Simulation summary

Compound	Symmetry	Functional	Density of states at the Fermi level [per eV per atom]
Mg2NiRh	P4/mmm	r²SCAN	0.38